## HfNb2O5 [P-1]
DFT-r2SCAN results
conventional cell volume: 452.8 Å³
number of atoms in the cell: 32

## NbAlC [P4/nmm, #129]
DFT-r2SCAN results
volume of the unit cell (Z = 2): 78.60 Å³

## Ge<sub>2</sub>TeS<sub>6</sub> [C222<sub>1</sub>, #20]
r²SCAN+rVV10 results
volume of the conventional unit cell (36 atoms): 1004 Å³

## KGa<sub>3</sub>Al<sub>2</sub>SnP<sub>6</sub> [P6<sub>3</sub>mc, #186]
DFT-HSE06 results
volume of the unit cell: 580.8 Å³
number of formula units Z: 2
volume per atom: 22.34 Å³